DFT results

Q: What does PET-MAD-S 1.6 (machine-learned potential) give for TeS2 in P4_12_12?
A: The unit-cell volume is 324.7 Å³ and the number of atoms in the cell is 12.

Task: estimate the r2SCAN result for Cd2HgZnS4 in R3m.
Answer: unit-cell volume (hexagonal axes) 578.0 Å³ and number of atoms in the cell 24

Task: estimate the PET-MAD-S 1.6 (machine-learned potential) result for AuCuCl6 in R-3.
Answer: unit-cell volume (hexagonal axes) 529.6 Å³ and number of formula units Z 3

Task: estimate the PET-OMat-S (machine-learned potential) result for Na2UO4 in Pbam.
Answer: unit-cell volume 202.5 Å³ and number of formula units Z 2

Q: What does HSE06 give for Ba3Pb3Sr2Ta4O18 in P-6?
A: The unit-cell volume is 489.1 Å³, the number of atoms in the cell is 30 and the volume per atom is 16.30 Å³.

Task: estimate the PET-OMAD-S (machine-learned potential) result for Ca2MgS3 in P-3m1.
Answer: unit-cell volume (6 atoms) 123.5 Å³

Q: What does SOGGA give for Mg5ZnS2Te4 in P3m1?
A: The unit-cell volume is 340.6 Å³ and the number of formula units Z is 1.

Q: What does r²SCAN+U+rVV10 give for Fr2NaMoBr6 in Fm-3m?
A: The unit-cell volume (Z = 4) is 1330 Å³.